| crystal | space group | system | functional | result | measured |
|---|---|---|---|---|---|
| NbNBr | R-3m | - | PET-MAD, harmonic (on a structure that the potential relaxed and DFT didn't) | ω_upper/ω_lower of the lowest phonon gap (MLIP, 1 if none) 1.64; vibrational zero-point energy calculated with a machine learning force field 46.6 meV per atom; vibrational entropy at 298 K by a learned potential 89.4 J/(mol K); harmonic heat capacity at 298 K by a learned potential 63.9 J/(mol K) | - |
| UV2O6 | P-31m | - | r2SCAN+U, harmonic, at constant volume | vibrational heat capacity Cv at 298 K from r2SCAN+U harmonic phonons 179.1 J/(mol K) | - |
| CaCd2As2 | P-3m1, #164 | - | DFT-PBEsol | min. optical phonon freq. at Γ (imag. as negative) 63.69 cm⁻¹; αV/3 (300 K) 15.32 ppm/K; linear thermal expansion coefficient perpendicular to the c axis at 300 K 12.82 ppm/K; linear thermal expansion coefficient parallel to the c axis at 300 K 20.33 ppm/K; thermodynamic Grüneisen parameter γth at 300 K 1.494; constant-pressure heat capacity (Cp) at 300 K 122.90 J/(mol K) | - |
| Na2HF | P4/mmm, #123 | - | PET-OMAD-S (machine-learned potential) | αV/3 (300 K) 34.15 ppm/K; thermodynamic Grüneisen parameter γth at 300 K 1.298; constant-pressure heat capacity (Cp) at 300 K 81.44 J/(mol K); S(298.15 K) 90.04 J/(mol K) | - |
| Al | Fm-3m | - | PET-OMAD, quasi-harmonic to first order, at constant pressure (on a structure that the potential relaxed and DFT didn't) | MLIP-predicted specific heat at constant pressure at 300 K 23.7 J/(mol K) | heat capacity = 24.3 J/(mol K) (at STP) |
| InAl2N3 | I-4m2, #119 | - | PET-OMAD-S (machine-learned potential) | min. optical phonon freq. at Γ (imag. as negative) 153.6 cm⁻¹; αV/3 (300 K) 3.627 ppm/K; thermodynamic Grüneisen parameter γth at 300 K 0.798; constant-pressure heat capacity (Cp) at 300 K 102.00 J/(mol K); S(298.15 K) 87.66 J/(mol K) | - |
| TiSiAs | P4/nmm | - | PBEsol, harmonic | PBEsol first phonon gap edge ratio (upper/lower, 1 if gapless) 1; zero-point vibrational energy calculated with PBEsol 44.9 meV per atom; S_vib (298 K, PBEsol) 74.1 J/(mol K) | - |
| rock-salt CaSe | Fm-3m, #225 | - | PET-OMAD-S (machine-learned potential) | αV/3 (300 K) 15.11 ppm/K; thermodynamic Grüneisen parameter γth at 300 K 1.402; constant-pressure heat capacity (Cp) at 300 K 48.54 J/(mol K); S(298.15 K) 70.66 J/(mol K) | heat capacity = 48.1 J/(mol K) (B1, 298.15 K), standard entropy = 67 J/(mol K) (B1, 298.15 K) |
| InPS4 | I-4, #82 | - | r2SCAN+rVV10, harmonic, at constant volume | r2SCAN harmonic phonon heat capacity at 298 K 127.8 J/(mol K) | - |
| delafossite CuAlO2 | R-3m | at 2 GPa | DFT-PBEsol | min. optical phonon freq. at Γ (imag. as negative) 153.6 cm⁻¹; αV/3 (300 K) 6.231 ppm/K; linear thermal expansion coefficient perpendicular to the c axis at 300 K 8.705 ppm/K; linear thermal expansion coefficient parallel to the c axis at 300 K 1.283 ppm/K; thermodynamic Grüneisen parameter γth at 300 K 1.144; constant-pressure heat capacity (Cp) at 300 K 70.72 J/(mol K) | CuAlO2 (delafossite, R-3m) at ambient pressure: linear thermal expansion coefficient = 11.2 10⁻⁶/K (along a, 298 to 1273 K), linear thermal expansion coefficient = 4.1 10⁻⁶/K (along c), linear thermal expansion coefficient = 4.1 10⁻⁶/K (along c, 298 to 1273 K) |
| Hf2MoGe2 | P4/mbm, #127 | element: Ge | PBEsol, harmonic | PBEsol first phonon gap edge ratio (upper/lower, 1 if gapless) 1.03; zero-point vibrational energy calculated with PBEsol 32.1 meV per atom; S_vib (298 K, PBEsol) 163.5 J/(mol K); PBEsol germanium phonon band center 218 cm⁻¹; Ge-sublattice mean force constant with the PBEsol functional 217 N/m; one-dimensional root mean square displacement of germanium atoms at 0 K (PBEsol) 0.0349 Å | - |
| SrOsB4 | Cmmm | - | a learned potential, quasi-harmonic to first order, at constant pressure, on a structure that the potential relaxed and DFT didn't | MLIP-predicted specific heat at constant pressure at 300 K 102.6 J/(mol K) | - |
| LiCe2HO3 | Immm, #71 | - | PBEsol, harmonic | maximum phonon frequency (PBEsol) 1464 cm⁻¹; GGA-PBEsol frequency of the leading phonon instability (negative, 0 if absent) 0 cm⁻¹; lowest Γ-point optical phonon frequency (PBEsol, negative if imaginary) 112 cm⁻¹; harmonic Cv(298 K) from PBEsol 130.2 J/(mol K) | - |
| Li4ZnP2 | R3m, #160 | - | a learned potential, quasi-harmonic to first order, at constant pressure, on a structure that the potential relaxed and DFT didn't | MLIP-predicted specific heat at constant pressure at 300 K 153.3 J/(mol K) | - |
| ordered Sc0.5Al0.5N | R3m, #160 | - | PET-OMAD-S (machine-learned potential) | S(298.15 K) 27.08 J/(mol K) | - |
| KNaCl2 | Imma | element: Na | a learned potential, harmonic, on a structure that the potential relaxed and DFT didn't | ω_upper/ω_lower of the lowest phonon gap (MLIP, 1 if none) 1; vibrational zero-point energy calculated with a machine learning force field 23.9 meV per atom; vibrational entropy at 298 K by a learned potential 158.4 J/(mol K); MLIP-predicted mean sodium phonon frequency 122 cm⁻¹; 1D u_rms (Na, 298 K, ML potential) 0.180 Å | - |